DFT results

| Formula | Symmetry | Case | Functional | Remark | Result |
|---|---|---|---|---|---|
| Rb3ZnH5 | I4/mcm | electron transport | HSE06+SOC | - | S at carrier concentration 1e+18 cm⁻³ and T = 300 K -554 μV K⁻¹; S at carrier concentration 1e+19 cm⁻³ and T = 300 K -357 μV K⁻¹; S at carrier concentration 1e+20 cm⁻³ and T = 300 K -172 μV K⁻¹; S at carrier concentration 1e+21 cm⁻³ and T = 300 K -53 μV K⁻¹ |
| HfB2/6H-SiC (000-1) contact | - | - | r²SCAN with HSE06 band edges | this method failed its lab check | electron barrier height -0.09 eV; hole barrier height 2.99 eV |
| Nb2Si | I4/mcm | - | r2SCAN | - | distance between nearest silicon atoms 2.56 Å; NN Nb–Si separation 2.64 Å |
| FrTbTe2 | R-3m | - | HSE06 | 4f levels left out | theoretical energy band gap 1.86 eV |
| Ca4ScO4N (001) surface | I4/mmm | - | r2SCAN | - | surface formation energy 0.65 J m⁻² |
| Tl3SrCd2F9 | P-3m1 | - | r2SCAN | - | r²SCAN energy gap without spin-orbit interaction 4.57 eV |
| Ru5GaGe4 | P4/mmm | - | r2SCAN | - | EFG Vzz (Ga) 0.64 ×10²¹ V/m²; EFG asymmetry parameter η at the Ga site 0.00; modulus of the gallium nuclear quadrupole coupling e²Qq/h 2.66 MHz; highest zero-field quadrupole resonance frequency of the Ga nuclei 1.33 MHz |
| NaCa2Ir2O7 | Cmc21 | (100) surface | r²SCAN+rVV10 | - | electron work function 2.78 eV |